First-principles data

crystal, space group, case, functional, remark, result
OsMgAcO6, "P312, no. 149", -, r²SCAN shifted to the HSE06 gap, -, calculated onset above band gap 0.11 eV; onset of direct absorption at 10 per μm 1.31 eV; efficiency of an ideal solar cell 0.5 μm thick by direct absorption 24.9 %
Mn2CrV3P6O24, "P1, no. 1", -, r²SCAN+U shifted to the HSE06 gap, -, calculated onset above band gap 0.01 eV; direct absorption at 589 nm 1.2 per μm; efficiency of an ideal solar cell 0.5 μm thick by direct absorption 17.4 %
MnCoO4, "C2/m, no. 12", -, r²SCAN+U+rVV10, -, bulk modulus 77 GPa
Ru2CrMg, "P4/mmm, no. 123", -, r²SCAN, -, reflectance (450 nm) 64 %; reflectance (550 nm) 63 %; reflectance (633 nm) 64 %; reflectance (650 nm) 65 %
InCu2Sr2, "Immm, no. 71", -, HSE06, -, density of states within about 0.2 eV of the Fermi level 0.383 states/eV per atom
Pt2Rh4V, "C2/m, no. 12", -, r²SCAN, -, mean Bader basin volume (V) 8.9 Å³; mean Bader basin volume (Rh) 14.1 Å³; mean Bader basin volume (Pt) 16.4 Å³
KCo2PdBr8, P-1, -, r²SCAN+U+rVV10, -, formation energy -0.71 eV/atom
Pd3La2P4, "P-4m2, no. 115", -, r²SCAN, -, reflectance (450 nm) 43 %; reflectance (550 nm) 40 %; reflectance (633 nm) 37 %; reflectance (650 nm) 37 %
MgY3N, "Pm-3m, no. 221", -, r²SCAN+rVV10, -, density 4.39 g/cm³; energy above competing phases 5 meV/atom; cohesive energy 4.78 eV/atom; states at Fermi level 0.79 per eV per atom
TiAl3(101)/Zn2SiO4(11-20) stack, -, -, r²SCAN+rVV10 with HSE06 band edges, this method failed a lab check: a barrier's change between two metals on one substrate, electron barrier 1.40 eV; hole barrier 3.45 eV
W2CaB6, "Immm, no. 71", -, r²SCAN, -, states at Fermi level with spin-orbit coupling 0.28 per eV per atom; cohesive energy with spin-orbit coupling 6.42 eV/atom
Cu3Na2KP2, "R-3m, no. 166", -, PET-OMAD-S (machine-learned potential), -, lowest optical phonon at the zone centre (negative if imaginary) 101.2 cm⁻¹
P42/mnm TaO2(100) on Pnma LaAsTe(001), -, -, r²SCAN+rVV10, this method failed a lab check: work of separation, work of separation 1.12 J/m²
SrCaMg2Sn2, P-3m1, 119Sn Mössbauer spectrum, r²SCAN, -, isomer shift against CaSnO3 or SnO2 (Sn) 1.77 mm/s; quadrupole splitting (Sn) -0.19 mm/s; field gradient Vzz (Sn) 2.27 ×10²¹ V/m²; field gradient's asymmetry (Sn) 0.00
CoTc3Th2Si4, "Ibam, no. 72", -, r²SCAN, -, magnetic moment 0.00 μB/atom
Zn2Ti3O, "P4132, no. 213", -, "r²SCAN, harmonic", -, top of the phonon spectrum by r2SCAN 489 cm⁻¹; lowest phonon among the waves that double the cell (negative if imaginary) by r2SCAN 92 cm⁻¹; ratio of the lowest phonon gap's upper edge to its lower (1 if there is no gap) by r2SCAN 1.35; harmonic heat capacity per volume at 298 K by r2SCAN 2.769 MJ/(m³·K)
WO3(001) on top of MgGeN2(010), -, -, r²SCAN+rVV10, -, work of separation 1.04 J/m²; shortest distance across 2.03 Å; interface dipole 0.46 eV
ScAg2InO4, P-3m1, -, r²SCAN, -, volume 14.3 Å³/atom
HfMgB4, "Immm, no. 71", -, r²SCAN, -, states at the Fermi level 0.19 per eV per atom
silicon disulfide, "P21/c, no. 14", -, ensemble Monte Carlo (on r²SCAN's valleys corrected by HSE06), -, drift velocity of electrons at 20 kV/cm 0.29 10⁷ cm/s
AgBaSb, "P63/mmc, no. 194", "substitutional Sn on the Sb site (SnSb), at the chemical potential limit most favorable to the defect", r²SCAN+rVV10 with HSE06 band edges, -, formation energy with Fermi level in mid gap 0.02 eV
diamond-cubic germanium, "Fd-3m, no. 227", substitutional Sn impurity paired with a substitutional Ga impurity (SnGe–GaGe), HSE06, -, net spin moment (charge -1) 0 μB
Pa3Si, "Pm-3m, no. 221", -, r²SCAN, -, volume 21.9 Å³/atom
NbIr2VO8, "Cmm2, no. 35", -, PET-OMat-S (machine-learned potential), -, volume 11.2 Å³/atom
C6H5O4N3, "P-1, no. 2", -, r²SCAN+rVV10, -, density 1.75 g/cm³; energy above competing phases 564 meV/atom; cohesive energy 4.75 eV/atom
(110) AlGaAg2Se2S2 surface, "C2, no. 5", -, r²SCAN, -, surface energy 0.42 J/m2
BaSr2P2O8, "R-3m, no. 166", -, r²SCAN, -, mean phonon frequency (Ba) 113 cm-1; mean phonon frequency (Sr) 124 cm-1; mean phonon frequency (P) 638 cm-1; mean phonon frequency (O) 481 cm-1
tantalum diselenide, "R-3m, no. 166", applied [1-100]–[11-20] shear of +2.25%, rev-vdW-DF2, -, lowest optical phonon at the zone centre (negative if imaginary) 144.9 cm⁻¹
(0001) AlFe3Sc2 surface, "P63/mmc, no. 194", -, r²SCAN, "on (0001), O next to Sc, H to Fe and Sc", barrier to splitting adsorbed H2O in r2SCAN 0.35 eV; transition-state energy for splitting H2O in r2SCAN -0.673 eV
Tl4Ta2S11, P-1, -, r²SCAN+rVV10 shifted to the HSE06 gap, -, calculated onset above band gap 0.07 eV; onset of direct absorption at 10 per μm 2.62 eV; direct absorption at 589 nm 0.00 per μm; efficiency of an ideal solar cell 0.5 μm thick by direct absorption 17.5 %
BiNS2F6, "Cmmm, no. 65", applied [100]–[010] shear of +0.75%, revPBE0, -, calculated smallest direct gap 3.692 eV
Ba2CuWO6, C2/m, -, r²SCAN, -, electron density of states mass 22 m_e; effective density of conduction states at 300 K 2.6e+21 per cm³; distance to the next conduction band of its spin 1.38 eV; hole mass 3.4 m_e; hole density of states mass 5.0 m_e; effective density of valence states at 300 K 2.8e+20 per cm³